Computed values

We ran r2SCAN meta-GGA on melt-quenched amorphous (B$_2$O$_3$)$_{0.59}$(CaO)$_{0.291}$(Al$_2$O$_3$)$_{0.12}$ (remark: a learned potential made the glass) and found that its static relative permittivity is 5.957.

When melt-quenched amorphous Ge$_{22}$Sb$_{18}$Te$_{45}$Se$_{15}$ is calculated with r2SCAN meta-GGA (remark: a learned potential made the glass), the static relative permittivity is 30.875.

When melt-quenched amorphous (In$_2$O$_3$)$_{0.54}$(Ga$_2$O$_3$)$_{0.23}$(SnO$_2$)$_{0.23}$ is calculated with r2SCAN meta-GGA (remark: a learned potential made the glass), the static relative permittivity is 14.7.

We ran r2SCAN meta-GGA on melt-quenched amorphous (Al$_2$O$_3$)$_{0.368}$(Ta$_2$O$_5$)$_{0.232}$(SiO$_2$)$_{0.288}$(HfO$_2$)$_{0.112}$ (remark: a learned potential made the glass) and found that its static relative permittivity is 9.38.

We ran r2SCAN meta-GGA on melt-quenched amorphous (SnO$_2$)$_{0.641}$(ZnO)$_{0.254}$(In$_2$O$_3$)$_{0.105}$ (remark: a learned potential made the glass) and found that its static relative permittivity is 14.274.

When melt-quenched amorphous Si$_{0.92}$Mg$_{0.08}$O$_{1.396}$N$_{0.349}$ is calculated with r2SCAN meta-GGA (remark: a learned potential made the glass), the static relative permittivity is 5.31.

When melt-quenched amorphous (Nb$_2$O$_5$)$_{0.488}$(GeO$_2$)$_{0.4}$(Ga$_2$O$_3$)$_{0.112}$ is calculated with r2SCAN meta-GGA (remark: a learned potential made the glass), the static relative permittivity is 15.503.

We ran r2SCAN meta-GGA on melt-quenched amorphous Ge$_{15}$Te$_8$Se$_{77}$ (remark: a learned potential made the glass) and found that its static relative permittivity is 10.832.